Computed values

| Formula | Space group | System | Functional | Remark | Substitutional energy [eV] |
|---|---|---|---|---|---|
| Ru₂SrO₆ | P3̄1m, no. 162 | Os dopant on a Ru site, 1 of 6 replaced | r2SCAN+rVV10 | doubtful: it includes the strain energy of another functional's geometry | -2.44 |
| GaCu₃Sc₂ | R3̄m, no. 166 | Al dopant on a Ga site, 1 of 4 replaced | DFT-r2SCAN | - | -0.01 |